Calculated properties

r2SCAN gives FeB-type TiB a work of adhesion Wad on Cu(001) (r2SCAN) of 3.19 J/m².